{"formula": "BaS₃O₉", "sg": "P2₁", "xc": "DFT (r2SCAN)", "refractive index with the optical electric field at polar angle 13° from the z-axis and azimuthal angle 180° from the x-axis": 1.536, "n (E ∥ b)": 1.560, "refractive index with the optical electric field at polar angle 77° from the z-axis and azimuthal angle 0° from the x-axis": 1.591}